DFT results

compound  space group  theory  spin moment at the Fe site [μ_B]  spin moment at the Mn site [μ_B]
cubic Fe-Mn-Ga compound Fe2MnGa  No. 225  BLYP  0.07  2.34